{"formula": "MoS2", "sg": "R-3m", "case": "fixed HfS2 cell", "xc": "hybrid DFT (HSE06)", "net magnetic moment [μB/atom]": 0.67}
{"formula": "TiMoAs", "sg": "P-62m", "xc": "DFT (r2SCAN)", "formation energy [eV/atom]": -0.67}
{"formula": "BiCrO4F", "sg": "C2/m", "xc": "DFT (r2SCAN)", "energy above hull [meV/atom]": 0.0, "cohesive energy [eV/atom]": 4.43, "density [g/cm³]": 5.10, "formation energy with spin-orbit coupling [eV/atom]": -1.775}
{"formula": "sulvanite Cu3NbSe4", "sg": "P-43m", "xc": "DFT (r2SCAN)", "remark": "signs depend on the cell's orientation", "Pockels coefficient (r41) [pm/V]": 0.80}
{"formula": "Co7Pd", "sg": "P-6m2", "xc": "DFT (r2SCAN)", "site moments (Pd) [μB]": 0.32}
{"formula": "Mg2NiPdGa4", "sg": "Amm2", "xc": "DFT (r2SCAN)", "width of hyperbolic range [eV]": 0.00, "mean interband ε2 from 800 to 2500 nm": 38}
{"formula": "Cu2MgGeSe4", "sg": "I-42m", "xc": "HSE06+SOC", "undoped conductivity over relaxation time (a, 600 K) [×10¹⁸ per Ω m s]": 5.4e-05, "undoped conductivity over relaxation time (a, 900 K) [×10¹⁸ per Ω m s]": 0.0043, "undoped conductivity over relaxation time (c, 600 K) [×10¹⁸ per Ω m s]": 5.8e-05, "undoped conductivity over relaxation time (c, 900 K) [×10¹⁸ per Ω m s]": 0.0044}
{"formula": "SnAsTe3", "sg": "P21/m", "xc": "r²SCAN+rVV10", "bulk modulus [GPa]": 29}
{"formula": "Ti4VIr5", "sg": "Pmmm", "xc": "DFT (r2SCAN)", "density [g/cm³]": 13.7}
{"formula": "Mo2N", "sg": "Pbcn", "xc": "DFT (r2SCAN)", "quadrupole coupling size (N) [MHz]": 0.348, "highest NQR line (N) [MHz]": 0.340}
{"formula": "VW2Al", "sg": "P42/mmc", "xc": "DFT (r2SCAN)", "states at the Fermi level [per eV per atom]": 0.39}
{"formula": "ScRhF6", "sg": "R-3", "xc": "DFT (r2SCAN)", "calculated band gap [eV]": 2.42}
{"formula": "rhombohedral CuRhO2(10-14) deposited on cubic GaP(110)", "xc": "r²SCAN+rVV10", "shortest distance across [Å]": 1.65}
{"formula": "rhombohedral PtTe(0001) deposited on orthorhombic FeSe2(010)", "xc": "r²SCAN+rVV10", "shortest distance across [Å]": 3.05, "interface dipole [eV]": -0.28}
{"formula": "Pd4CuGaAs", "sg": "P4/mmm", "xc": "DFT (r2SCAN)", "electrons per atom (filled shells, Pd 4d)": 9.2, "band centre from the Fermi level (filled shells, Pd 4d) [eV]": -3.63, "electrons per atom (filled shells, Cu 3d)": 9.7, "band centre from the Fermi level (filled shells, Cu 3d) [eV]": -3.02, "electrons per atom (filled shells, Ga 4s)": 1.2, "band centre from the Fermi level (filled shells, Ga 4s) [eV]": -7.38}
{"formula": "monoclinic InNbO4", "case": "In_i defect", "xc": "r²SCAN with HSE06 band edges", "remark": "further charges may be stable", "transition level above valence band (+3/+1) [eV]": 3.81, "transition level below conduction band (+3/+1) [eV]": 0.99}
{"formula": "LaNi3B", "sg": "Imma", "xc": "DFT (r2SCAN)", "interband ε2 (3 eV)": 11, "interband ε2 (5 eV)": 7.7}
{"formula": "HfTaNb", "sg": "P3m1", "case": "(11-20) face, film thickness 9.4 Å", "xc": "hybrid DFT (HSE06)", "density of states within about 0.2 eV of the Fermi level [states/eV per atom]": 0.957}
{"formula": "TaNbGaC", "sg": "P-3m1", "xc": "DFT (r2SCAN)", "bulk modulus [GPa]": 200}
{"formula": "W2TiMoSe8", "sg": "Pmm2", "case": "[010]–[100] shear strain: +1.5%", "xc": "GFN1-xTB (tight binding)", "remark": "doubtful: it relaxed to a cell whose proportions differ from the given one's by over 8%", "density of states within about 0.4 eV of the Fermi level [states/eV per atom]": 0.429, "energy relative to the unstrained cell [meV/atom]": 0.092, "shear stress [GPa]": 0.100}
{"formula": "BaCaNi", "sg": "P21/m", "xc": "r²SCAN+rVV10", "colour CIELAB (L*)": 75, "colour CIELAB (a*)": 5, "colour CIELAB (b*)": -3, "colour CIELAB (C*)": 6}
{"formula": "FrCr5Se8", "sg": "C2/m", "xc": "DFT (r2SCAN)", "net magnetic moment [μB/atom]": 1.07}
{"formula": "Cs3Li2PuBr8", "sg": "P-3m1", "xc": "r²SCAN+U", "electrons per atom (filled shells, Cs 5p)": 6.0, "band centre from the valence band top (filled shells, Cs 5p) [eV]": -7.36, "electrons per atom (filled shells, Pu 6d)": 2.0, "electrons per atom (filled shells, Pu 5f)": 5.3, "band centre from the valence band top (filled shells, Pu 5f) [eV]": -0.77, "electrons per atom (filled shells, Br 4p)": 5.6}
{"formula": "ordered Os2Si1.5Ge1.5", "sg": "C222", "xc": "HSEsol", "calculated band gap [eV]": 1.35}